{"compound": "F6Li2Nb", "space_group": "P-31m", "method": "r²SCAN", "remark": "the magnetic order is undecided", "magnetic moment [μ_B/atom]": 0.11}
{"compound": "palmierite-type Sr3V2O8(01-12)/cubic Si(100) stack, fit 2", "method": "r2SCAN+rVV10", "interface separation energy [J/m^2]": 0.989, "shortest interatomic distance across the interface [Å]": 1.70, "interface dipole (ID) [eV]": -2.05}
{"compound": "Ba6Br2ClN3", "space_group": "C2/m", "method": "r2SCAN+rVV10", "hole effective mass along the b axis [m₀]": 1.8, "hole eff. mass (29° from [101]) [m₀]": 1.9, "hole eff. mass (13° from [10−1]) [m₀]": 2.8}
{"compound": "AsMgPSn", "space_group": "I212121", "system": "Mg_{Sn} center", "method": "r2SCAN+rVV10 with HSE06 band edges", "remark": "further charges may be stable", "double acceptor level (2−/−) above E_v [eV]": 0.74, "double acceptor level (2−/−) below E_c [eV]": 0.98}
{"compound": "aluminium phosphate", "space_group": "I-4", "method": "r²SCAN", "remark": "signs depend on the cell's orientation", "d14 [pC/N]": 3.5, "d15 [pC/N]": -5.5, "d31 [pC/N]": -2.4, "d36 [pC/N]": 8.1}
{"compound": "CuGa2O(SeO3)3", "space_group": "Pmna", "method": "r²SCAN", "E_above_hull [meV per atom]": 11, "cohesive energy (E_coh) [eV per atom]": 4.04, "volumetric mass density [g cm⁻³]": 4.71}
{"compound": "W2CoB2", "space_group": "Immm", "method": "r²SCAN", "(ρλ)_max (worst transport axis) [×10⁻¹⁶ Ω m²]": 14.7}
{"compound": "Fe25Si9", "space_group": "P-3", "method": "r²SCAN", "average volume per atom [Å^3/atom]": 11.5}
{"compound": "TiSi2(001) (Cmcm)/hexagonal AuSn(10-10) stack", "method": "r2SCAN+rVV10", "interface separation energy [J/m^2]": 1.71, "shortest interatomic distance across the interface [Å]": 2.38, "work function difference (TiSi2 minus AuSn) [eV]": 0.22}
{"compound": "AsGaS4", "space_group": "I-4", "method": "HISS+SOC", "remark": "doubtful", "directional harmonic mean hole mass ⟨1/m_h*⟩⁻¹ [m₀]": 0.633}
{"compound": "LiRh2Ge", "space_group": "Fm-3m", "system": "on the lattice of LiCu2Ge", "method": "r²SCAN", "λ_e-ph": 0.121, "electron MFP at room temperature [nm]": 33.16}
{"compound": "ordered Al0.5Ga0.5Pd", "space_group": "Cmcm", "system": "at the lattice parameters of MgPd2Ga", "method": "PBEsol", "N(E) within ~0.2 eV of E_F [states/eV per atom]": 0.357}
{"compound": "Mn2Al5Ge5", "space_group": "Cmcm", "method": "r²SCAN", "Mn 3d PDOS at E_F (states/eV/Mn atom)": 0.53, "Al 3p PDOS at E_F (states/eV/Al atom)": 0.16, "Ge 4s PDOS at E_F (states/eV/Ge atom)": 0.040, "Ge 4p PDOS at E_F (states/eV/Ge atom)": 0.32}
{"compound": "Nb2O5Zr", "space_group": "R-3", "method": "r²SCAN", "formation enthalpy [eV per atom]": -2.98}
{"compound": "CsInSiO4", "space_group": "Imm2", "method": "HSE06", "computed minimum direct band gap [eV]": 4.51, "computed fundamental gap including spin–orbit effects [eV]": 4.46}
{"compound": "Cs2PtSe2", "space_group": "Immm", "method": "r2SCAN+rVV10 shifted to the HSE06 gap", "computed energy difference ΔE (absorption onset minus band gap) [eV]": 0.64, "photon energy hν at the 10 per micron onset of direct absorption [eV]": 3.23, "direct optical absorption coefficient α at λ = 589 nm [per μm]": 0.00, "limiting efficiency of a 0.5-micrometre-thick solar cell based on the direct absorption spectrum [%]": 7.4}